DFT results

At the r²SCAN level, Ba3Bi4O12 (barium bismuth oxide) in Im-3m shows a volume of the conventional unit cell of 626.6 Å³ and a number of atoms in the cell of 38.
According to GGA-PBE, the Ti-Cu-Al compound TiCuAl in P3m1 has a volume of the conventional unit cell of 45.10 Å³ and a number of formula units Z of 1.
At the GGA-PBE level, the Pt-In-Al compound Pt5InAl in P4/mmm shows a volume of the conventional unit cell of 116.8 Å³ and a number of atoms in the cell of 7.
At the HSE level, the Sr-Au-In-Ag compound Sr2Au2InAg in P1 shows a volume of the conventional unit cell (Z = 1) of 158.5 Å³.
According to WC, Ca2ZnNSb in P2_1/m has a volume of the conventional unit cell (Z = 2) of 214.0 Å³.
According to r²SCAN, the Li-La-Au compound Li4La3Au4 in Immm has a volume of the conventional unit cell (Z = 2) of 492.6 Å³.
At the GGA-PBEsol level, Sr2CuFeO3Se in P4/nmm shows a volume of the conventional unit cell (Z = 2) of 240.0 Å³.
At the r2SCAN0 level, ScInF6 in I4/m shows a volume of the conventional unit cell (16 atoms) of 261.3 Å³.
At the r2SCAN+rVV10 level, WMo2S3Te3 in Cm shows a volume of the conventional unit cell of 386.8 Å³ and a number of atoms in the cell of 18.
According to PET-OMAD-S (machine-learned potential), Ga2AlP3 in I-4m2 has a volume of the conventional unit cell (Z = 2) of 242.7 Å³.
At the RPBE level, Ru in Im-3m shows a volume of the conventional unit cell of 28.83 Å³, a number of atoms in the cell of 2 and a volume per atom of 14.41 Å³.
According to r2SCAN+U, Cs3NiF7 (cesium nickel fluoride) in P4/mbm has a volume of the conventional unit cell of 425.0 Å³, a number of atoms in the cell of 22 and a volume per atom of 19.32 Å³.
According to r2SCAN+rVV10, Ca3SbI3 in Pm-3m has a volume of the conventional unit cell of 253.1 Å³ and a number of formula units Z of 1.
At the PW91 level, t-hafnium dioxide shows a volume of the conventional unit cell of 67.84 Å³ and a number of atoms in the cell of 6.
According to MACE-MPA-0 (machine-learned potential), NbPdGe (niobium palladium germanide) in P-62m has a volume of the conventional unit cell of 143.7 Å³, a number of formula units Z of 3 and a volume per atom of 15.97 Å³.
According to r2SCAN+rVV10, potassium tetraselenoantimonate (K3SbSe4) in R3c has a volume of the conventional unit cell (hexagonal axes) of 1510 Å³ and a number of formula units Z of 6.